First-principles data

* ZnCdMg2Se4 in No. 156: PBEsol unit-cell volume 205.7 Å³, number of formula units Z 1
* Mo2PtCu in Pmm2: optPBE-vdW cell volume (Z = 1) 59.56 Å³
* Zn2Hg2CdTe5 in No. 44: PET-OMat-S (machine-learned potential) cell volume (20 atoms) 674.7 Å³
* Sc2Sr2O5 in No. 123: PBEsol unit cell volume 128.4 Å³, number of atoms in the cell 9, volume per atom 14.26 Å³
* WK2RbS4 in No. 121: MS-B86bl unit-cell volume 522.7 Å³, number of formula units Z 2, volume per atom 32.67 Å³
* CoNi2Te2 in Ibam: MACE-MPA-0 (machine-learned potential) unit-cell volume (20 atoms) 326.1 Å³
* GeSiO4 in No. 113: PET-MAD-S 1.6 (machine-learned potential) cell volume 102.4 Å³, number of formula units Z 2
* ZrCuF6 in No. 163: PBEsol volume of the conventional unit cell 215.9 Å³, number of formula units Z 2, volume per atom 13.49 Å³
* Ga3In6Co2Ba in No. 191: PBEsol unit cell volume (Z = 1) 246.6 Å³
* BaGa2 in P4/nmm: PBEsol unit-cell volume 161.7 Å³, number of formula units Z 2, volume per atom 26.95 Å³
* Hg2Mg3Se5 in No. 119: r2SCAN+rVV10 unit cell volume 543.0 Å³, number of formula units Z 2
* YLaB6C6 in No. 160: PBEsol volume of the unit cell (hexagonal axes, 42 atoms) 405.9 Å³
* Th2MnSrN5 in No. 140: r2SCAN cell volume V (Z = 4) 526.0 Å³, volume per atom 14.61 Å³
* AlZr2HfN4 in No. 25: r2SCAN unit cell volume (Z = 1) 89.09 Å³, volume per atom 11.14 Å³
* PtGe in No. 216: PET-OMAD-S (machine-learned potential) unit cell volume (Z = 4) 170.0 Å³
* Ni5Li2O7 in No. 12: r2SCAN unit cell volume (28 atoms) 238.6 Å³, volume per atom 8.520 Å³
* GaIrRuV in No. 216: r2SCAN+rVV10 unit cell volume 216.9 Å³, number of formula units Z 4, volume per atom 13.56 Å³
* PtAuCl4 in P-1: r2SCAN+rVV10 volume of the unit cell (Z = 1) 142.0 Å³
* Al2AuZn3 in R-3m: PBEsol conventional cell volume (hexagonal axes) 286.7 Å³, number of formula units Z 3
* GaY2Si2 in No. 127: r2SCAN cell volume V 205.6 Å³, number of formula units Z 2
* PdCs2 in No. 194: r2SCAN+rVV10 unit-cell volume (Z = 2) 232.1 Å³, volume per atom 38.69 Å³
* AlNb3C2 in No. 194: HSE06 unit cell volume (Z = 2) 158.7 Å³
* In5C3N in P63mc: PET-MAD-S 1.6+D3(BJ) (machine-learned potential) cell volume V 297.0 Å³, number of formula units Z 2
* Al2Au6Ni3Ir in No. 156: BEEF-vdW conventional cell volume 202.0 Å³, number of atoms in the cell 12
* V3SiB6O12NI in I-4c2: r2SCAN+U unit-cell volume (96 atoms) 958.1 Å³
* CaSr9Ba2 in No. 123: r2SCAN volume of the unit cell 694.3 Å³, number of formula units Z 1
* GeSe in No. 216: rev-vdW-DF2 conventional cell volume 250.8 Å³, number of formula units Z 4
* ZrAu3NaTe4 in No. 215: SevenNet-l3i5 (machine-learned potential) unit cell volume 293.7 Å³, number of formula units Z 1
* Hg2CuTlO4 in No. 87: rev-vdW-DF2 unit cell volume (Z = 2) 272.8 Å³, volume per atom 17.05 Å³
* AuMoV14 in No. 123: r2SCAN volume of the conventional unit cell 218.6 Å³, number of formula units Z 1, volume per atom 13.66 Å³
* Pd5MoSi4 in No. 123: r2SCAN cell volume V 140.9 Å³, number of formula units Z 1
* WV2C3 in No. 190: PET-MAD-S 1.6 (machine-learned potential) cell volume 115.4 Å³, number of formula units Z 2, volume per atom 9.613 Å³